Within DFT-r2SCAN, GaAl3N4 (P-43m) (at 300 K) is found to have an upper cut-off frequency enclosing 50% of the integrated spectral thermal conductivity κ(ω) for 100 nm grains of 239 cm^-1 and an upper cut-off frequency enclosing 90% of the integrated spectral thermal conductivity κ(ω) for 100 nm grains of 389 cm^-1.